Q: What does r²SCAN give for the heterojunction formed by Si₀.₅Ge₀.₅ on (001)-oriented Ge (remark: the alloy is an ordered stand-in)?
A: The valence band discontinuity ΔEv (positive if higher in Si₀.₅Ge₀.₅) is -0.09 eV and the conduction band discontinuity ΔEc (positive if higher in Si₀.₅Ge₀.₅) is -0.13 eV.